Calculated properties

With DFT-r2SCAN, we obtain for NiSc6Se5 (C2/m) a modulus of rigidity (G) of 50.8 GPa, a Young's modulus of 123 GPa, a Poisson's ratio ν of 0.21, a crystallographic density Dx of 4.90 g/cm³, an inverse volume compressibility of 71.9 GPa and a Ranganathan–Ostoja-Starzewski anisotropy index of 0.09.
With DFT-r2SCAN, we obtain for CeRuB2 (Pnma) a modulus of rigidity (G) of 91.4 GPa, a Young's modulus of 236 GPa, a Poisson's ratio ν of 0.29, a crystallographic density Dx of 8.52 g/cm³, an inverse volume compressibility of 190 GPa and a Ranganathan–Ostoja-Starzewski anisotropy index of 1.2.